First-principles data

Compound & Symmetry & Functional & Result \\
\hline
Sn3SeS5 & R3 & optB88-vdW & unit cell volume (hexagonal axes) 655.1 Å³; number of atoms in the cell 27 \\
Pb2MgN6C6O6 & R-3 & DFT-r2SCAN & unit cell volume (hexagonal axes) 680.2 Å³; number of formula units Z 3 \\
CaCuSe2 & P4/mmm & DFT-PBEsol & unit cell volume 88.88 Å³; number of formula units Z 1; volume per atom 22.22 Å³ \\
K3AuI2 & Immm & r²SCAN+rVV10 & unit cell volume 487.6 Å³; number of formula units Z 2 \\
Ca4Ni4Pb & C2/m & MACE-MPA-0 (machine-learned potential) & unit cell volume 400.7 Å³; number of formula units Z 2 \\
ZrBrCl & P2_1/m & HSE06+D3 & unit cell volume 146.1 Å³; number of atoms in the cell 6; volume per atom 24.34 Å³ \\
vanadium(III) oxybromide & Pmmn & DFT-PBE & unit cell volume (Z = 2) 123.1 Å³ \\
ZrNbN2 & P4/mmm & DFT-PBE & unit cell volume 45.80 Å³; number of formula units Z 1 \\
NbCo2B4 & Immm & DFT-r2SCAN & unit cell volume (Z = 2) 117.3 Å³ \\
Ce3Ta2N6 & I4/mmm & DFT-r2SCAN & unit cell volume 322.1 Å³; number of formula units Z 2 \\
AlSb & Cmcm & DFT-PBEsol & unit cell volume (24 atoms) 539.0 Å³ \\
Y2Cu2O5 & C2/m & DFT-r2SCAN & unit cell volume 218.2 Å³; number of formula units Z 2 \\
CdI2-type titanium ditelluride & - & DFT (LDA) & unit cell volume (Z = 1) 73.89 Å³ \\
Mn4FeCo3 & Pmmm & SevenNet-l3i5 (machine-learned potential) & unit cell volume (Z = 1) 86.66 Å³; volume per atom 10.83 Å³ \\
VMo3Ga2C2 & P3m1 & DFT-r2SCAN & unit cell volume 102.8 Å³; number of atoms in the cell 8 \\
PbSnSe2 & R-3m & DFT-PBEsol & unit cell volume (hexagonal axes, Z = 3) 327.1 Å³ \\
Ba2Zn2As2O & P-4m2 & DFT-r2SCAN & unit cell volume (7 atoms) 165.1 Å³; volume per atom 23.59 Å³ \\
RePt2SSe5 & P3m1 & rVV10 & unit cell volume (Z = 1) 192.8 Å³; volume per atom 21.43 Å³ \\
YBe4AlO7 & F-43m & DFT-PBE & unit cell volume (52 atoms) 430.6 Å³ \\
HfPt2In & P4/mmm & SOGGA & unit cell volume (4 atoms) 70.86 Å³ \\
TiTaCAl & R3m & DFT-PBE & unit cell volume (hexagonal axes) 171.6 Å³; number of atoms in the cell 12 \\
Pt4Ge & P-1 & PET-OMat-S (machine-learned potential) & unit cell volume (10 atoms) 156.8 Å³ \\
L12 Pt3Sn & - & DFT-PBE & unit cell volume 66.91 Å³; number of formula units Z 1; volume per atom 16.73 Å³ \\
cesium hexachlorotungstate(IV) & I4/mmm & r²SCAN+rVV10 & unit cell volume 529.2 Å³; number of atoms in the cell 18 \\